{"formula": "Mo2 O6 Ta1", "sg": "P4_2/mnm, #136", "xc": "r2SCAN", "cell volume (Z = 2) [Å³]": 207.7, "volume per atom [Å³]": 11.54}
{"formula": "S2 Se2 Te1 Zn5", "sg": "I-4m2, #119", "xc": "PET-OMAD-S+D3(BJ) (machine-learned potential)", "cell volume [Å³]": 427.9, "number of atoms in the cell": 20}